{"formula": "intermetallic Mg7Al10", "sg": "R-3m, No. 166", "xc": "r2SCAN", "bandwidth of hyperbolic dispersion [eV]": 0.00, "interband ε_2 averaged over 800–2500 nm": 86}
{"formula": "SnTaP3O12", "sg": "R3c, No. 161", "xc": "r2SCAN", "mean Bader effective charge Q_B of Sn [e]": 2.84, "mean Bader effective charge Q_B of Ta [e]": 3.18, "mean Bader effective charge Q_B of P [e]": 3.93, "mean Bader effective charge Q_B of O [e]": -1.48}
{"formula": "CuTaS3", "sg": "Pnma", "xc": "r2SCAN+SOC", "remark": "The undoped crystal's own electrons and holes change the coefficient by 10 μV/K or more up to 10¹⁹ per cm³ at 600 K and up to 10²⁰ at 900 K, and the second set's often at heavier doping and lower temperature too. Those values, of which some even have their sign reversed, hang on the gap, and on giving electrons and holes the same relaxation time. r2SCAN usually makes a gap too narrow", "intrinsic S at 300 K [μV K⁻¹]": -71, "intrinsic S at 600 K [μV K⁻¹]": -29}
{"formula": "potassium vanadium sulfide (K3VS4)", "sg": "Pnma, No. 62", "xc": "r2SCAN+rVV10", "shear modulus of elasticity [GPa]": 10.7, "elastic modulus [GPa]": 27.7, "Poisson's ratio ν": 0.30, "volumetric mass density [g/cc]": 2.29, "inverse volume compressibility [GPa]": 22.8, "universal anisotropy factor A_U": 0.15}
{"formula": "Cd4ZnSe5", "sg": "R3m", "case": "Li on Cd's site, site 3a at 0 0 0.2, in the growth that favours it most", "xc": "r2SCAN+rVV10 with HSE06 band edges", "remark": "further charges may be stable", "E_form at the VBM (q = +1) [eV]": 1.44, "E_form at the VBM (q = -1) [eV]": 1.05}
{"formula": "intermetallic BaRhPt2Ga4", "sg": "R-3m, No. 166", "xc": "r2SCAN", "single-crystal elastic constant C11 [GPa]": 177, "single-crystal elastic constant C12 [GPa]": 84.7, "single-crystal elastic constant C13 [GPa]": 49.9, "single-crystal elastic constant C33 [GPa]": 113, "single-crystal elastic constant C44 [GPa]": 37.1, "single-crystal elastic constant C14 [GPa]": -24.5}
{"formula": "calcium cobalt germanide (CaCo2Ge2)", "sg": "I4/mmm, No. 139", "case": "(001) slab", "xc": "r2SCAN", "surface energy per unit area [J/m^2]": 1.19}
{"formula": "magnesium cadmium telluride (MgCdTe2)", "sg": "P-4m2, No. 115", "case": "(100) slab", "xc": "r2SCAN", "surface energy per unit area [J/m^2]": 0.33}
{"formula": "intermetallic CaLa2Au3", "sg": "P4/mmm, No. 123", "xc": "r2SCAN", "bandwidth of hyperbolic dispersion [eV]": 0.00, "interband ε_2 averaged over 800–2500 nm": 30}
{"formula": "manganese germanide (Mn13Ge2)", "sg": "P-1, No. 2", "case": "(1-10) slab", "xc": "r2SCAN", "surface energy per unit area [J/m^2]": 1.43}
{"formula": "Co3Sb4O6F6", "sg": "R3, No. 146", "case": "300 K", "xc": "r2SCAN+U", "phonon thermal conductivity (κ_ph) [W m-1 K-1]": 1.4, "κ_L (isotopically pure) [W m-1 K-1]": 1.4, "lattice thermal conductivity at a grain size of 100 nm [W m-1 K-1]": 1.3, "thermal diffusivity of the lattice [mm²/s]": 0.57, "volumetric heat capacity at constant volume [MJ/(m³ K)]": 2.42, "heat-capacity-weighted anharmonic phonon linewidth as a percentage of frequency": 3.9}
{"formula": "bodieite (Bi2SO10Te2)", "case": "carbon on the oxygen site (C_{O}), 8f (0.2, 0.39, 0.01), growth conditions giving the lowest defect formation energy", "xc": "r2SCAN with HSE06 band edges", "remark": "further charges may be stable", "defect formation energy with E_F halfway between the VBM and CBM [eV]": 4.66}
{"formula": "NdIr2Si2", "sg": "I4/mmm", "xc": "r2SCAN", "real dielectric function ε_1(633 nm)": 4.3, "imaginary part of the dielectric constant at a wavelength of 633 nm": 15}
{"formula": "intermetallic La6Co13In", "sg": "I4/mcm, No. 140", "xc": "r2SCAN", "single-crystal elastic constant C11 [GPa]": 119, "single-crystal elastic constant C12 [GPa]": 78.2, "single-crystal elastic constant C13 [GPa]": 49.6, "single-crystal elastic constant C33 [GPa]": 91.8, "single-crystal elastic constant C44 [GPa]": 18.6, "single-crystal elastic constant C66 [GPa]": 34.0}
{"formula": "intermetallic YCoSn2", "sg": "Cmcm, No. 63", "xc": "r2SCAN", "Y 4d partial density of states at the Fermi level per eV per Y atom": 0.44, "Co 3d partial density of states at the Fermi level per eV per Co atom": 0.63, "Sn 5s partial density of states at the Fermi level per eV per Sn atom": 0.038, "Sn 5p partial density of states at the Fermi level per eV per Sn atom": 0.19}
{"formula": "Rb3Ce2InSe6", "sg": "C2/m", "xc": "HSE06", "calculated bandgap [eV]": 2.29}
{"formula": "rubidium silver magnesium antimonide (RbAg3Mg4Sb4)", "sg": "I4mm, No. 107", "xc": "PET-OMAD-S (machine-learned potential)", "Debye temperature from elastic constants [K]": 166.4}
{"formula": "lanthanum copper tin germanide (La2Cu4Sn3Ge)", "sg": "P-4m2, No. 115", "xc": "r2SCAN", "free-carrier plasma energy without interband screening [eV]": 4.26, "smallest principal Drude plasma energy ħω_p [eV]": 3.63, "ħω of the lowest plasmon [eV]": 13.37, "−ε_1/ε_2 at 633 nm": 0.01, "α_s (opaque sample) [%]": 42, "visible light transmittance of a 10 nm film [%]": 26}
{"formula": "C8H4O4Zn", "sg": "P21/c, No. 14", "xc": "r2SCAN+rVV10", "bulk modulus K [GPa]": 18}
{"formula": "copper molybdenum oxide (Cu3Mo2O9)", "sg": "P-1, No. 2", "case": "copper–molybdenum anti-site defect pair, charge: 0", "xc": "r2SCAN", "remark": "ends as another defect, in which an exchanged atom lies far from the site that it was given", "site-exchange energy for two neighboring atoms [eV]": 4.19}
{"formula": "barium calcium bismuth sulfide (Ba2Ca2Bi2S)", "sg": "I4/mmm, No. 139", "xc": "r2SCAN+rVV10 and r2SCAN", "Fröhlich polaron constant α of conduction electrons": 0.952, "polaron binding energy E_pol (electron) [meV]": 16, "polaron-renormalized electron effective mass [m_e]": 0.27, "mean longitudinal optical phonon energy [meV]": 16}
{"formula": "intermetallic Sr3Ag4Sn4", "sg": "Immm, No. 71", "xc": "r2SCAN+rVV10", "calculated bandgap [eV]": 0.00}
{"formula": "CsH5P2O6", "sg": "C2/c, No. 15", "case": "missing hydrogen atom (v_{H}), 8f site at (0.19, 0.43, 0.4)", "xc": "r2SCAN with HSE06 band edges", "remark": "By its imaginary polar vibration the perfect crystal would distort at 0 K, and these numbers are for the undistorted form", "(+/-) transition level above the valence band [eV]": 1.91, "(+/-) transition level below the conduction band [eV]": 6.30}
{"formula": "Mo2O2BrCl5", "sg": "Pc, No. 7", "xc": "PBEsol+DMFT at 600 K, paramagnetic", "max. local √⟨m_z²⟩ (DMFT) [Bohr magnetons]": 1.73, "largest screened local moment along one axis from paramagnetic DMFT [Bohr magnetons]": 0.89, "paramagnetic DFT+DMFT gap [eV]": 0.4}